## MnAl3 [P63/mmc]
r2SCAN meta-GGA results
bulk modulus: 94 GPa

## zincochromite (zinc chromite)
BEEF-vdW results
bulk modulus: 168 GPa
expt.: bulk modulus = 183.1 GPa (spinel)

## YFe2SiC [Cmcm]
r2SCAN meta-GGA results
bulk modulus: 142 GPa

## Sc2WMn3 [C2/m]
r2SCAN meta-GGA results
bulk modulus: 80 GPa

## Cr2CAs [P63/mmc]
GGA-PBEsol results
bulk modulus: 221 GPa

## C14H9BrN2 [P21]
r2SCAN+rVV10 results
bulk modulus: 13 GPa

## SrCu5Ga7 [Imm2]
r2SCAN meta-GGA results
bulk modulus: 93 GPa

## olivine cobalt orthosilicate
GGA-PBEsol results
bulk modulus: 148 GPa
expt.: bulk modulus = 148 GPa

## TaW3Ni2 [Cmmm]
GGA-PBEsol results
bulk modulus: 273 GPa

## MgWO4·H2O [P-1]
r2SCAN meta-GGA results
bulk modulus: 42 GPa

## K3AgAl4O8 [P21/c]
r2SCAN+rVV10 results
bulk modulus: 84 GPa

## Mg6CuAg [I4/mmm]
r2SCAN meta-GGA results
bulk modulus: 49 GPa